Computed values

B2 TiPd [Pm-3m, #221]
functional: PBEsol
unit cell volume: 30.72 Å³
number of formula units Z: 1
volume per atom: 15.36 Å³